Computed values

ordered LaGe$_{1.5}$Si$_{0.5}$ (Fmmm, No. 69) was studied in r2SCAN, where its per-atom electron population of the occupied La(5d) states equals 2.1, its DOS-weighted average of E − E$_{F}$ over occupied La 5d states equals -2.45 eV, its per-atom electron population of the occupied La(4f) states equals 0.2, its DOS-weighted average of E − E$_{F}$ over occupied La 4f states equals -1.43 eV, its per-atom electron population of the occupied Ge(4s) states equals 1.4 and its DOS-weighted average of E − E$_{F}$ over occupied Ge 4s states equals -8.69 eV. The (0001) facet of ZnKSb (P6$_{3}$/mmc, No. 194) (outermost layer a half-occupied layer of K, subsurface ZnSb) was studied in r2SCAN+rVV10 (remark: The ionisation energy lies outside the usual range, so it may be wrong), where its offset of the empty surface band minimum below the bulk CBM equals 0.33 eV and its mean of the two principal surface stresses (tension positive) equals -0.2 N/m. Within r2SCAN+rVV10, the YB$_{12}$(100)/SrTe(100) interface is found to have a shortest nearest-neighbour distance across the interface of 3.05 Å. Y$_{3}$LuO$_{6}$ (C2, No. 5) was studied in r2SCAN, where its Fröhlich polaron constant α of conduction electrons equals 1.87, its binding energy of the electron polaron equals 139 meV, its electron-polaron mass m$_{pol}$ equals 0.76 m₀ and its mean longitudinal optical phonon energy equals 72 meV. Ag$_{5}$ZrMg$_{4}$ (P4/mmm, No. 123) was studied in HSE06 (remark: doubtful: it includes the strain energy of another functional's geometry), where its E$_{form}$ equals -0.17 eV atom⁻¹. Within r2SCAN with HSE06 band edges, S substituting for O in beta-ZnC$_{2}$O$_{4}$ (site 4e, (x, y, z) = (0.2, 0.2, 0.82), μ limit with the lowest defect E$_{form}$) (remark: further charges may be stable) is found to have a defect formation energy of the 0 charge state for E$_{F}$ at the valence band edge of 1.30 eV. H at an interstitial site in stibnite Sb$_{2}$S$_{3}$ (Pnma, No. 62) (at the chemical potential limit most favorable to the defect) was studied in r2SCAN+rVV10 with HSE06 band edges, where its defect formation energy of the +1 charge state for E$_{F}$ at the valence band edge equals -0.08 eV and its defect formation energy of the -1 charge state for E$_{F}$ at the valence band edge equals 2.46 eV. Within r2SCAN+rVV10, MgCaSrSbAs (Cmc2$_{1}$, No. 36) (calculated at 300 K) is found to have a median mean free path of heat-carrying phonons of 28 nm, a median heat-carrier speed of 2.3 km/s and a median τ$_{ph}$ (heat carriers) of 11 ps. Within r2SCAN, Gd2Bi2O7 (Fd-3m) is found to have a per-atom electron population of the occupied Bi(6p) states of 1.2, a DOS-weighted average of E − E$_{F}$ over occupied Bi 6p states of -5.30 eV, a per-atom electron population of the occupied O(2p) states of 4.9 and a DOS-weighted average of E − E$_{F}$ over occupied O 2p states of -3.65 eV. Within r2SCAN+rVV10 shifted to the HSE06 gap, La$_{5}$Na$_{3}$Cl$_{18}$ (P$\bar{6}$, No. 174) is found to have a static refractive index n(0) of 1.84, a high-frequency dielectric constant of 3.38, an index of refraction n for 589 nm light of 1.87, a Δn(λ → ∞) of 0.024, a 589 nm birefringence of 0.026 and an Abbe number of 41. Within r2SCAN+rVV10, MoCrSe$_{4}$ (P$\bar{6}$m2, No. 187) is found to have a C11 of 149 GPa, a C12 of 40.6 GPa, a C13 of 17.0 GPa, a C33 of 35.2 GPa and a C44 of 7.7 GPa. In$_{7}$As$_{5}$S$_{3}$ (Cm, No. 8) was studied in r2SCAN+rVV10, where its total magnetic moment per atom equals 0.00 Bohr magnetons per atom. Within MACE-MPA-0 (machine-learned potential), RuHf$_{3}$N$_{4}$ (Cmmm, No. 65) is found to have a lowest ω$_{opt}$(Γ) (< 0 if imaginary) of -124.4 cm-1. Within r2SCAN with HSE06 band edges, a Zr vacancy in Zr$_{3}$La$_{4}$O$_{12}$ (P1, No. 1) (Wyckoff position 1a (0.84, 0.7, 0.46)) is found to have a (+/0) donor level above the valence band of 1.48 eV, a donor ionization energy (+/0) of 4.00 eV, an acceptor ionization energy (0/-) of 1.51 eV and a (0/-) acceptor level below the conduction band of 3.96 eV. α-MgH$_{2}$ (P4$_{2}$/mnm, No. 136) was studied in r2SCAN, where its calculated band gap equals 4.38 eV. Within HSE06, IrMg$_{2}$BiO$_{8}$ (Cmmm, No. 65) is found to have a calculated band gap of 0.49 eV.